Simulation summary

compound	symmetry	theory	result
C18H14N2O2	P-1	r²SCAN+rVV10	minimum H–N interatomic distance 1.01 Å; minimum C–H interatomic distance 1.07 Å; shortest C–C bond length 1.20 Å; minimum C–O interatomic distance 1.22 Å; minimum C–N interatomic distance 1.36 Å
Pt3As2	Ibam	DFT-r2SCAN	minimum Pt–As interatomic distance 2.39 Å
NaRh2GeAs	I4mm	DFT-r2SCAN	minimum Rh–As interatomic distance 2.42 Å; minimum Rh–Ge interatomic distance 2.43 Å; minimum Na–As interatomic distance 3.18 Å
FrRb2Ag3As2	R-3m	r²SCAN+rVV10	minimum Ag–As interatomic distance 2.54 Å; minimum Rb–As interatomic distance 3.51 Å; minimum Fr–Rb interatomic distance 3.94 Å
Mn2Ti3V(PO4)6	P1	r²SCAN+U	minimum P–O interatomic distance 1.50 Å; minimum Ti–O interatomic distance 1.86 Å; minimum V–O interatomic distance 1.94 Å; minimum Mn–O interatomic distance 2.20 Å
La3Rh9B2As	P-3m1	DFT-r2SCAN	minimum Rh–B interatomic distance 2.09 Å; minimum Rh–As interatomic distance 2.36 Å; minimum La–Rh interatomic distance 3.07 Å
CuBrCl	Cm	r²SCAN+rVV10	minimum Cu–Cl interatomic distance 2.28 Å; minimum Cu–Br interatomic distance 2.41 Å
Ho(SO4)(OH)	P21/c	DFT-r2SCAN	minimum H–O interatomic distance 0.97 Å; minimum S–O interatomic distance 1.46 Å; minimum Ho–O interatomic distance 2.23 Å